First-principles data

Q: What does PBEsol give for TiGeSi4N8 (F-43m)?
A: The unit-cell volume (56 atoms) is 503.3 Å³ and the volume per atom is 8.987 Å³.

Q: What does r2SCAN give for YCuSnS3 (Cmcm)?
A: The unit-cell volume (24 atoms) is 509.3 Å³.

Q: What does r2SCAN give for rhombohedral KBrO<sub>3</sub> (#160)?
A: The unit-cell volume (hexagonal axes) is 253.8 Å³ and the number of atoms in the cell is 15.

Task: estimate the r2SCAN+rVV10 result for rhombohedral In<sub>3</sub>Se<sub>2</sub> (#166).
Answer: unit-cell volume (hexagonal axes) 395.2 Å³ and number of formula units Z 3

Task: estimate the HSE06+D3 result for orthorhombic Eu<sub>3</sub>Sb<sub>4</sub>S<sub>9</sub> (#62).
Answer: unit-cell volume 1475 Å³ and number of formula units Z 4

Q: What does PBEsol give for VBO4 (I-4)?
A: The unit-cell volume (Z = 2) is 179.9 Å³ and the volume per atom is 14.99 Å³.

Q: What does MACE-MPA-0 (machine-learned potential) give for orthorhombic CuAl<sub>5</sub>O<sub>8</sub> (#53)?
A: The unit-cell volume is 267.1 Å³, the number of formula units Z is 2 and the volume per atom is 9.538 Å³.

Task: estimate the SevenNet-0 (machine-learned potential) result for monoclinic K<sub>2</sub>ThPbSeS<sub>3</sub> (#6).
Answer: unit-cell volume (8 atoms) 240.4 Å³

Q: What does PBE give for orthorhombic MgCoGa<sub>2</sub> (#62)?
A: The unit-cell volume is 249.8 Å³ and the number of formula units Z is 4.

Task: estimate the optB88-vdW result for half-Heusler ErPdBi.
Answer: unit-cell volume (Z = 4) 297.1 Å³

Q: What does r2SCAN+rVV10 give for rhombohedral Rb<sub>4</sub>TlLa<sub>3</sub>S<sub>8</sub> (#166)?
A: The unit-cell volume (hexagonal axes, Z = 3) is 1417 Å³.

Task: estimate the r2SCAN+rVV10 result for rhombohedral Cd<sub>4</sub>Zn<sub>3</sub>S<sub>5</sub>Te<sub>2</sub> (#160).
Answer: unit-cell volume (hexagonal axes) 1046 Å³ and number of formula units Z 3

Task: estimate the r2SCAN+rVV10 result for CeAm2Po3 (Immm).
Answer: unit-cell volume (12 atoms) 427.1 Å³

Task: estimate the PBEsol result for rhombohedral Ti<sub>2</sub>N (#166).
Answer: unit-cell volume (hexagonal axes, Z = 3) 109.8 Å³ and volume per atom 12.19 Å³

Q: What does rSCAN give for cubic HgYAuGa (#216)?
A: The unit-cell volume (16 atoms) is 331.8 Å³.

Task: estimate the PET-OMat-S (machine-learned potential) result for tetragonal EuCuSF (#129).
Answer: unit-cell volume 132.9 Å³, number of formula units Z 2 and volume per atom 16.61 Å³

Q: What does r2SCAN give for Sn2TiTaO6 (Pmm2)?
A: The unit-cell volume is 131.2 Å³ and the number of formula units Z is 1.

Q: What does r2SCAN+rVV10 give for rhombohedral ScC<sub>3</sub>Bi<sub>4</sub> (#166)?
A: The unit-cell volume (hexagonal axes, 48 atoms) is 1082 Å³.

Q: What does PBEsol give for AgZn5 (F-43m)?
A: The unit-cell volume (24 atoms) is 348.6 Å³.

Q: What does PBE0 give for orthorhombic Ca<sub>2</sub>Mg<sub>2</sub>AsSe<sub>2</sub>Cl (#44)?
A: The unit-cell volume (16 atoms) is 378.7 Å³.

Task: estimate the WC result for Cs2LiMnI6 (P-3m1).
Answer: unit-cell volume 359.7 Å³ and number of formula units Z 1

Q: What does rev-vdW-DF2 give for rock-salt CdTe?
A: The unit-cell volume is 231.3 Å³ and the number of atoms in the cell is 8.

Task: estimate the PET-OMAD-S (machine-learned potential) result for rhombohedral Hf<sub>5</sub>Al<sub>2</sub>C<sub>3</sub> (#166).
Answer: unit-cell volume (hexagonal axes, 30 atoms) 465.9 Å³

Task: estimate the MACE-MPA-0 (machine-learned potential) result for tetragonal CaZn<sub>3</sub>Ga (#107).
Answer: unit-cell volume 194.7 Å³ and number of atoms in the cell 10

Q: What does r2SCAN give for KSbO3 (R-3)?
A: The unit-cell volume (hexagonal axes, Z = 6) is 461.8 Å³.

Q: What does PBEsol give for monoclinic Cd<sub>4</sub>MgSTe<sub>4</sub> (#8)?
A: The unit-cell volume is 636.3 Å³ and the number of formula units Z is 2.

Task: estimate the PET-MAD-S 1.6+D3(BJ) (machine-learned potential) result for cubic BeTe (#216).
Answer: unit-cell volume 177.7 Å³, number of formula units Z 4 and volume per atom 22.21 Å³

Q: What does PET-OMAD-S (machine-learned potential) give for rhombohedral AlIn<sub>5</sub>N<sub>6</sub> (#146)?
A: The unit-cell volume (hexagonal axes, 36 atoms) is 523.6 Å³.

Task: estimate the MACE-MPA-0 (machine-learned potential) result for tetragonal KLaCrO<sub>4</sub> (#107).
Answer: unit-cell volume (Z = 2) 189.1 Å³

Q: What does HSE06 give for rhombohedral Cd<sub>2</sub>BiSbO<sub>6</sub> (#148)?
A: The unit-cell volume (hexagonal axes, 30 atoms) is 410.1 Å³.

Q: What does optB86b-vdW give for monoclinic WTeSe (#12)?
A: The unit-cell volume is 285.1 Å³ and the number of formula units Z is 4.

Q: What does HSE06 give for tetragonal Mo<sub>2</sub>RuIr<sub>5</sub>Al<sub>4</sub> (#139)?
A: The unit-cell volume (24 atoms) is 326.9 Å³ and the volume per atom is 13.62 Å³.